compound	space group	theory	Zr 4d partial density of states at the Fermi level per eV per Zr atom	Pt 5d partial density of states at the Fermi level per eV per Pt atom
Zr9Pt11	#87	r²SCAN	0.78	0.19